First-principles data

Task: estimate the r2SCAN+U with the gap of HSE06, with independent particles result for HfTi2O3 [P-6].
Answer: film's extinction coefficient k at 365 nm 2.40 and film's refractive index n at 365 nm 1.78

Task: estimate the r2SCAN+U with the gap of HSE06, with independent particles result for hexagonal Ni2Mo3O8 [P6_3mc].
Answer: film's extinction coefficient k at 365 nm 0.37 and film's refractive index n at 365 nm 3.32

Q: What does r2SCAN, with independent particles give for monoclinic Zr2Fe3Ni4 [C2/m]?
A: The film's extinction coefficient k at 365 nm is 3.13 and the film's refractive index n at 365 nm is 2.63.

Task: estimate the r2SCAN, with independent particles result for monoclinic SnMoO2 [C2/m].
Answer: film's extinction coefficient k at 365 nm 1.73 and film's refractive index n at 365 nm 1.57

Q: What does r2SCAN with the gap of HSE06, with independent particles give for ScInTe3 [Cmc21]?
A: The film's extinction coefficient k at 365 nm is 1.56 and the film's refractive index n at 365 nm is 2.85.

Q: What does r2SCAN, with independent particles give for Sm-type yttrium?
A: The film's extinction coefficient k at 365 nm is 2.75 and the film's refractive index n at 365 nm is 1.53.

Q: What does r2SCAN with the gap of HSE06, with independent particles give for double perovskite calcium orthotellurate?
A: The film's extinction coefficient k at 365 nm is 0.00 and the film's refractive index n at 365 nm is 1.88.

Task: estimate the r2SCAN, with independent particles result for rhombohedral Y2Ni2Se [R-3m].
Answer: film's extinction coefficient k at 365 nm 2.00 and film's refractive index n at 365 nm 2.45